Ag2ScAlO4 (P2/m), 1 + 1 superlattice | PBEsol | bulk modulus: 151 GPa
SrAg(SeO3)2 (No. 15) | r2SCAN | electron density of states mass: 12 m_e | effective density of conduction states at 300 K: 1e+21 per cm³ | distance to the next conduction band of its spin: 0.00 eV | hole density of states mass: 18 m_e | effective density of valence states at 300 K: 1.9e+21 per cm³ | distance to the next valence band of its spin: 0.00 eV
Zr3Se (No. 62), dilute Al solute | r2SCAN (remark: it replaces Se) | heat of solution at saturation: 0.39 eV | change of volume: 5.1 Å³ per solute atom
C11H16Cl2CuN4 (No. 2) | r2SCAN+rVV10 | elastic constant (C45): -2.8 GPa | elastic constant (C46): 2.7 GPa | elastic constant (C56): -3.2 GPa
NaCl-type calcium telluride | r2SCAN | formation energy: -1.92 eV/atom [lab value: formation enthalpy -65 kcal/mol, or -1.41 eV/atom (NaCl type, 298 K)]
Na3Cr2H9 (P-3m1) | r2SCAN | hole mass (in the ab plane): 29 m_e
KLaGeS4 (No. 4) | r2SCAN+rVV10 | band centre from the valence band top (filled shells, Ge 4s): -9.76 eV | electrons per atom (filled shells, Ge 4p): 2.2 | electrons per atom (filled shells, S 3p): 4.7 | band centre from the valence band top (filled shells, S 3p): -1.76 eV
ScAsS (No. 62) | r2SCAN | energy above hull: 111 meV/atom | cohesive energy: 4.75 eV/atom | density: 4.26 g/cm³
Ba2MnSi2O7 (No. 113) | r2SCAN+U | Neel temperature: 3.3 K | mean field temperature: 5.7 K | Curie Weiss temperature: -5.5 K | magnon bandwidth: 0.61 meV | fastest magnon speed: 0.36 km/s | slowest magnon speed: 0.09 km/s
Pd3InBi2 (No. 63) | r2SCAN | electrons per atom (filled shells, Pd 4d): 9.3 | band centre from the Fermi level (filled shells, Pd 4d): -3.20 eV | electrons per atom (filled shells, In 5s): 1.3 | band centre from the Fermi level (filled shells, In 5s): -5.62 eV | electrons per atom (filled shells, In 5p): 1.8 | band centre from the Fermi level (filled shells, In 5p): -3.03 eV
Zr3Cu4Si4 (Immm) | r2SCAN | states at the Fermi level: 0.44 per eV per atom
ZrTi4Co (No. 123) | HSE06 | formation energy: -0.11 eV/atom
LaAl2GaN4 (Pmm2) | r2SCAN | calculated smallest direct gap: 2.010 eV
K2CrS3 (No. 15) | r2SCAN+rVV10 | site moments (Cr): 1.96 μB
C14H8Mn2N12W (No. 2) | r2SCAN+rVV10 | distance to the next valence band of its spin: 0.02 eV
C7H11NO5 (No. 2) | r2SCAN | r2SCAN gap without the coupling: 2.95 eV
NbW2 (No. 139) | r2SCAN | states at Fermi level with spin-orbit coupling: 0.39 per eV per atom | cohesive energy with spin-orbit coupling: 7.23 eV/atom
Nb3S4(10-10) surface (No. 176), Nb termination above S | r2SCAN | work function: 3.59 eV
Ag(111) on Ca2Al2O5(010) | r2SCAN+rVV10 (remark: this method failed a lab check: work of separation) | work of separation: 0.956 J/m²
Pm-3m NiAl(110) on P-4m2 AlInAs2(100) [zincblende (110)] | r2SCAN+rVV10 (remark: this method failed a lab check: work of separation) | work of separation: 1.68 J/m²
TaNbSe3 (P21/m) | r2SCAN+rVV10 | density: 8.41 g/cm³ | energy above competing phases: 13 meV/atom | cohesive energy: 5.59 eV/atom | states at Fermi level: 0.32 per eV per atom
Ta4Os2NiPdSn4 (No. 82) | MACE-MPA-0 (machine-learned potential) (remark: without LO-TO splitting) | highest zone-center phonon: 199 cm-1
SrNbO2N (P42/mcm) | r2SCAN | electron density of states mass: 1.3 m_e | effective density of conduction states at 300 K: 3.6e+19 per cm³ | distance to the next conduction band: 0.00 eV | hole mass: 0.43 m_e | hole density of states mass: 1.3 m_e | effective density of valence states at 300 K: 3.7e+19 per cm³
AuNb2Te4 (No. 12) | r2SCAN+rVV10 | permittivity at 633 nm (ε1): 9.7 | permittivity at 633 nm (ε2): 15
Ta3MoCo2 (No. 42) | r2SCAN | unscreened plasma energy of free electrons: 3.29 eV | least unscreened plasma energy over polarisations: 3.17 eV | lowest plasmon: 20.99 eV | sunlight absorbed by an opaque piece: 38 % | daylight through a 10 nm film: 15 % | width of hyperbolic range: 0.00 eV
BaMgBiF (No. 129) | r2SCAN+rVV10 | vibrational free energy (50 K): 26 meV/atom | vibrational free energy (100 K): 21 meV/atom | vibrational free energy (200 K): -3 meV/atom | vibrational free energy (298 K): -37 meV/atom | vibrational free energy (600 K): -187 meV/atom | vibrational free energy (1000 K): -445 meV/atom
CoHPO3·H2O (No. 31) | r2SCAN+U+rVV10 | density: 2.69 g/cm³ | energy above competing phases: 39 meV/atom
SrCuW2O8 (No. 2), substitutional barium on the strontium site, 1 in every 4 substituted | PBEsol | net spin moment of the cell: 4 μB | largest spin moment on one atom: 0.597 μB
CaTlInPbI6 (R3) | SCAN (remark: doubtful: it includes the strain energy of another functional's geometry) | formation energy: -1.10 eV/atom
KCl(100) on K2PdCl4(001) | r2SCAN+rVV10 | work of separation: 0.211 J/m² | shortest distance across: 3.02 Å | interface dipole: 1.23 eV
NiAl(110) deposited on olivine-type BeAl2O4(100) | r2SCAN+rVV10 (remark: this method failed a lab check: a work of adhesion's change between two substrates) | work of separation: 1.40 J/m² | work of adhesion (at most twice the metal's surface energy): 1.40 J/m² | contact angle: 107 degrees
Pb2ScBiO6 (Fm-3m), on the lattice of Ba2ScBiO6 | RS-DDH | calculated band gap: 3.36 eV